{"formula": "InSbS", "sg": "C2/m", "case": "electrons", "xc": "r2SCAN + SOC", "Seebeck coefficient α for a doping density of 1e+18/cm³ at 600 K [uV/K]": -452, "Seebeck coefficient α for a doping density of 1e+19/cm³ at 600 K [uV/K]": -261, "Seebeck coefficient α for a doping density of 1e+20/cm³ at 600 K [uV/K]": -114, "Seebeck coefficient α for a doping density of 1e+21/cm³ at 600 K [uV/K]": -77}
{"formula": "cryolite-type Na3NiF6", "xc": "r2SCAN+U", "rms vibrational amplitude of sodium along a single axis at T = 298 K [angstrom]": 0.128, "rms vibrational amplitude of nickel along a single axis at T = 298 K [angstrom]": 0.086, "rms vibrational amplitude of fluorine along a single axis at T = 298 K [angstrom]": 0.127}